Computed values

1. LiIn in #221, neutral point defect Li_In, In-rich case, periodic cell with 32 atoms: SevenNet-l3i5 (machine-learned potential) E_f 0.61 eV
2. TiPtSe₄ in #164, neutral point defect V_Se (next to 3 Pt), 24-atom supercell, referenced to the pure elements: r2SCAN+rVV10 (remark: doubtful: it includes the strain energy of another functional's geometry) E_f 1.92 eV
3. MgZnO2 in P3m1, neutral O vacancy (next to 4 Zn), 32-atom cell, from the pure elements: PW91 (remark: doubtful: it includes the strain energy of another functional's geometry) E_f 3.94 eV
4. Pb₂CdS₂Se in #164, neutral point defect V_S, 24-atom supercell, referenced to the pure elements: PBE (remark: doubtful: it includes the strain energy of another functional's geometry) E_f 1.94 eV
5. moncheite (PtTe₂), neutral point defect V_Te, Pt-rich case, periodic cell with 27 atoms: MACE-MPA-0 (machine-learned potential) E_f 1.03 eV
6. TaWSi₂C₄ in #156, neutral point defect Cuᵢ, 32-atom supercell, referenced to the pure elements: PBEsol (remark: doubtful: it includes the strain energy of another functional's geometry) E_f 1.79 eV
7. cubic CoO in #225, neutral point defect V_O, oxygen-rich environment: r2SCAN+U E_f 4.68 eV
8. ordered Ga₀.₃₇₅Al₀.₆₂₅P₀.₅Sb₀.₅ in #160, neutral point defect V_Ga (site 2 of 3), 48-atom supercell, referenced to the pure elements: PBE E_f 1.63 eV